Computed values

r2SCAN, quasi-harmonic to first order, at constant pressure, with the electrons' part, if any predicts that orthorhombic Hf$_{8}$Ti$_{3}$Ta$_{5}$Al$_{12}$ (Cmm2) has a r2SCAN isobaric heat capacity at 300 K of 650 J/(mol K). r²SCAN predicts that monoclinic zirconium molybdate (ZrMo2O8) (C2/c) has a constant-volume heat capacity (Cv, 50 K) of 32 J/(mol K), a constant-volume heat capacity (Cv, 100 K) of 84 J/(mol K), a constant-volume heat capacity (Cv, 200 K) of 157 J/(mol K), a constant-volume heat capacity (Cv, 298 K) of 198 J/(mol K), a constant-volume heat capacity (Cv, 600 K) of 248 J/(mol K) and a constant-volume heat capacity (Cv, 1000 K) of 264 J/(mol K). As measured, ZrMo2O8 (cubic, Pa-3) has a heat capacity of 210.06 J/(mol K) (298.15 K). r²SCAN gives rhombohedral Sr$_{2}$MgSbO$_{6}$ (R$\bar{3}$) a convex hull distance ΔE$_{hull}$ of 36 meV atom⁻¹, a cohesive energy of the solid of 4.97 eV atom⁻¹, a DOS at the Fermi level of 0.43 per eV per atom, a bare Sommerfeld coefficient of 10.1 mJ/(mol K²), a density ρ of 5.43 g/cc and a spin-orbit-corrected formation energy per atom of -2.474 eV atom⁻¹. r²SCAN predicts that monoclinic RuPd$_{2}$Pt$_{8}$ (C2/m) has a convex hull distance ΔE$_{hull}$ of 11 meV atom⁻¹, a cohesive energy of the solid of 5.47 eV atom⁻¹, a DOS at the Fermi level of 1.24 per eV per atom, a bare Sommerfeld coefficient of 32.0 mJ/(mol K²), a density ρ of 18.68 g/cc and a spin-orbit-corrected formation energy per atom of -0.018 eV atom⁻¹. PBEsol+DMFT predicts that hexagonal Mn$_{3}$Ge (P6$_{3}$/mmc) has a Sommerfeld constant of 76.56 mJ/(mol K²). Experiment gives Mn3Ge (phase not stated) a Sommerfeld coefficient of 22.48 mJ/(mol K²) (single crystal, fit over 2-15 K, low-temperature specific heat). PBEsol+DMFT gives LaYMn2Co2As4 (C222) (on the lattice of LaYMn2Co2P4) a Sommerfeld constant of 18.98 mJ/(mol K²). r²SCAN predicts that hexagonal ZnGaAl$_{2}$ (P6$_{3}$/mmc) has a convex hull distance ΔE$_{hull}$ of 62 meV atom⁻¹, a cohesive energy of the solid of 2.81 eV atom⁻¹, a DOS at the Fermi level of 0.32 per eV per atom, a bare Sommerfeld coefficient of 3.04 mJ/(mol K²) and a density ρ of 4.96 g/cc. PBEsol+DMFT predicts that orthorhombic Y$_{2}$MnNi$_{3}$Ge$_{4}$ (C222) has a Sommerfeld constant of 20.90 mJ/(mol K²). r2SCAN+U gives monoclinic Ag$_{3}$MnCl$_{2}$F$_{6}$ (C2/m) a convex hull distance ΔE$_{hull}$ of 0.0 meV atom⁻¹, a DOS at the Fermi level of 0.32 per eV per atom, a bare Sommerfeld coefficient of 8.9 mJ/(mol K²) and a density ρ of 4.95 g/cc. r²SCAN gives monoclinic Pu$_{2}$Tc$_{2}$Ge$_{2}$C (C2/m) a convex hull distance ΔE$_{hull}$ of 0.0 meV atom⁻¹, a cohesive energy of the solid of 5.41 eV atom⁻¹, a DOS at the Fermi level of 0.79 per eV per atom, a bare Sommerfeld coefficient of 12.95 mJ/(mol K²), a density ρ of 11 g/cc and a spin-orbit-corrected formation energy per atom of -0.498 eV atom⁻¹. r²SCAN predicts that tetragonal BaLaRuIn$_{2}$ (P4/mmm) has a convex hull distance ΔE$_{hull}$ of 79 meV atom⁻¹, a cohesive energy of the solid of 3.86 eV atom⁻¹, a DOS at the Fermi level of 0.76 per eV per atom, a bare Sommerfeld coefficient of 8.90 mJ/(mol K²) and a density ρ of 6.66 g/cc. GGA-PBEsol predicts that monoclinic TaAl (P2$_{1}$/m) has a minimum optical phonon frequency ω$_{min}$ at the Γ point (imaginary modes negative) of 116.9 1/cm, an orientation-averaged linear thermal expansion coefficient α$_{L}$(300 K) of 7.181 ppm/K, a thermodynamic Grüneisen parameter γ$_{th}$ at 300 K of 1.503, a heat capacity C$_{p}$ at 300 K of 46.50 J/(mol K) and an entropy at 298.15 K of 58.42 J/(mol K). In the lab, TaAl (phase not stated) shows a linear thermal expansion coefficient of 11.43 10⁻⁶/K. r2SCAN, harmonic, at constant volume gives trigonal ZnAlON (P3m1) a lattice specific heat at 298 K in the harmonic approximation (r2SCAN) of 69.2 J/(mol K). PBEsol+DMFT predicts that Ti3Co2Au3 (P-62m) (at 4 GPa) has a Sommerfeld constant of 19.744 mJ/(mol K²). PBEsol+DMFT gives orthorhombic Nb$_{3}$CO$_{2}$ (Amm2) a Sommerfeld constant of 6.018 mJ/(mol K²). r2SCAN+rVV10 gives orthorhombic Sm$_{2}$Te$_{5}$ (Cmcm) (remark: 4f levels left out) a convex hull distance ΔE$_{hull}$ of 1 meV atom⁻¹, a DOS at the Fermi level of 0.16 per eV per atom, a bare Sommerfeld coefficient of 2.66 mJ/(mol K²), a density ρ of 7.34 g/cc and a spin-orbit-corrected formation energy per atom of -1.274 eV atom⁻¹.